1. SnSi4Ge5 (R3m): MACE-MPA-0 (machine-learned potential) lowest Γ-point phonon frequency excluding acoustic modes (imaginary reported as negative) 44.12 cm-1
2. ScAlN$_{2}$ (R$\bar{3}$m), [0001], [11$\bar{2}$0] shear strain component = +3.38%: DFT (PBEsol) lowest Γ-point phonon frequency excluding acoustic modes (imaginary reported as negative) 206.9 cm-1, average ε$_{∞}$ 8.057, polarization-averaged long-wavelength refractive index 2.838